Computed values

RbTl₂CdF₅ in Immm | HSE06 | calculated E_gap: 4.47 eV
Ti5Al2C3 in R-3m, neutral Al vacancy, Al-rich | r²SCAN | defect formation energy without geometry optimisation: 3.04 eV | change in net magnetic moment: 0.0 Bohr magnetons
Ti₄CuO₂ in Cmcm | r²SCAN | V/N: 12.0 Å^3/atom
PrPd₂O₄ in I4₁/a | r²SCAN | V/N: 12.7 Å^3/atom
amorphous Sn₀.₀₆Sb₀.₅₉Se₀.₃₅ | r2SCAN+rVV10 (remark: a learned potential made the glass; its conductivities tend to be high) | 300 K min. thermal conductivity (Cahill-Pohl): 0.28 W/(m·K) | Cahill-Pohl minimum thermal conductivity at high temperature: 0.29 W/(m·K) | longitudinal speed of sound: 2.43 km/s | shear-wave velocity V_S: 1.33 km/s
La₂Co₂Zn₂C in C2/m | r²SCAN | closest Co–C contact distance: 1.76 Å | closest Co–Zn contact distance: 2.41 Å | closest La–C contact distance: 2.75 Å
Mg₄Pd₅Cu in P4/mmm | r²SCAN | optical absorption per unit volume of a small spherical particle in water between 400 and 700 nm: 27 μm²/μm³ | optical absorption per unit volume of a small spherical particle in water between 700 and 1350 nm: 4.1 μm²/μm³
TlBF4 in Pnma | r²SCAN | root-mean-square displacement of Tl along one axis at 0 K: 0.048 Å | root-mean-square displacement of B along one axis at 0 K: 0.067 Å | root-mean-square displacement of F along one axis at 0 K: 0.086 Å